DFT results

Formula; Symmetry; Functional; Reflection dip wavelength λ_dip [nm]; Reflectance at the dip [%]
Zr2Ti5NbCo2; P4/mbm, No. 127; r2SCAN; 450; 55
CaIr4Si3; P4/mmm; r2SCAN; 580; 43
Ba2Bi3; P4/mbm, No. 127; r2SCAN+rVV10; 480; 41
K6InSn2; R-3m, No. 166; r2SCAN; 580; 34
PdPt2Cu6; R-3m, No. 166; r2SCAN; 540; 60
Ca4GaP; P4/mmm, No. 123; r2SCAN; 540; 29
Fe2Co; Cmcm, No. 63; r2SCAN; 440; 50
AuCr4S8; F-43m; r2SCAN; 690; 20
HfRuAl5; P4/mmm; r2SCAN; 410; 42
CoGa2; I4/mmm, No. 139; r2SCAN; 440; 41
Sc3Ni2Ag3; P-62m, No. 189; r2SCAN; 440; 45
TiTaAlC; P-6m2, No. 187; r2SCAN; 540; 41
ZrPt; Pnma, No. 62; r2SCAN; 410; 41
Li2Pt2Zn3Al; P-4m2, No. 115; r2SCAN; 390; 32
CaRh2Zn2B; P4/mmm, No. 123; r2SCAN; 470; 40
SrZn2Ga3; P6/mmm; r2SCAN; 560; 60